DFT-r2SCAN predicts that YZr3N4 (Pm-3m) has an unscreened Drude ħω_p of 7.42 eV, a lowest plasmon frequency of 2.71 eV, a spectral width of the transmission window above the plasmon of 0.15 eV, a −Re(ε)/Im(ε) at a wavelength of 633 nm of 8.6, an absorptance averaged over the solar spectrum in the opaque limit of 19 % and a visible transmittance T_vis at a film thickness of 10 nm of 83 %.

r²SCAN+rVV10 shifted to the HSE06 gap predicts that C11H8Cl2N2OS (P-1) has a direct absorption edge (α = 1 μm⁻¹) of 4.47 eV, a calculated absorption edge offset above E_g of 0.00 eV, a direct absorption edge (α = 10 μm⁻¹) of 4.47 eV, an α at 589 nm (direct transitions only) of 0.00 per μm and a limiting efficiency of a 0.5-micrometre-thick solar cell based on the direct absorption spectrum of 0.0 %.

PET-OMat-S (machine-learned potential) predicts that Mo3Rh (P63/mmc) has an atomic volume of 15.4 A^3/atom.

DFT-r2SCAN gives Sc2Co3Al (P63/mmc) a plasma frequency ω_p of 2.89 eV, a v_F,rms of 2.58 ×10⁵ m/s, a resistivity–mean free path product (ρλ) of 18.6 ×10⁻¹⁶ Ω m², a minimum plasma energy ħω_p of 2.46 eV, a maximum Drude plasma frequency of 3.59 eV and a ρ × λ (best axis) of 15.3 ×10⁻¹⁶ Ω m².

DFT-r2SCAN predicts that an AgCdCuS4Si(001) slab (I-4) (outermost layer Ag (out of AgCu), subsurface 2 S, from the bulk band edges) has a surface ionization potential (IP) of 4.90 eV.

r²SCAN+rVV10 gives Al (100) (Fm-3m)/NdOCl (001) (P4/nmm) (remark: this method failed a lab check: work of separation) an ideal work of separation (W_sep) of 0.241 J/m2.

DFT-r2SCAN gives O4Pt3Tl (Fm-3m) a K of 180 GPa.

DFT-r2SCAN gives BiIn2SbO8 (Cmmm) (remark: without LO-TO splitting) a highest Γ-point phonon frequency of 735 1/cm.